V₄FeRh (P4/mmm, No. 123) by r2SCAN meta-GGA -> total spin moment 1.15 μB per formula unit
NaZnP (P4/nmm, No. 129) by r2SCAN meta-GGA -> total spin moment 0.00 μB per formula unit
H₃OF (Cc, No. 9) by r2SCAN+rVV10 -> total spin moment 0.00 μB per formula unit
ZrNbAl (P4/nmm, No. 129) by r2SCAN meta-GGA -> total spin moment 0.00 μB per formula unit
Er₂RhSi₂ (C2/m, No. 12) by r2SCAN meta-GGA (remark: 4f moments left out) -> total spin moment 0.00 μB per formula unit
VPd₃ (P6₃/mmc, No. 194) by r2SCAN meta-GGA (remark: other calculations of this phase find no net moment) -> total spin moment 1.30 μB per formula unit
PbBiTe (P3m1, No. 156) by r2SCAN+rVV10 -> total spin moment 0.00 μB per formula unit
LaMoN3 (C2/c) by r2SCAN meta-GGA -> total spin moment 0.00 μB per formula unit
ZnAl₂S₄ (I-4, No. 82) by r2SCAN meta-GGA -> total spin moment 0.00 μB per formula unit
Ca2BrF2 (R-3m) by optB86b-vdW -> total spin moment 0.00 μB per formula unit
Ti₅Ni₄Ir (P4/mmm, No. 123) by r2SCAN meta-GGA -> total spin moment 0.00 μB per formula unit
Cu₁₇AlP₉ (Pmm2, No. 25) by r2SCAN meta-GGA -> total spin moment 0.00 μB per formula unit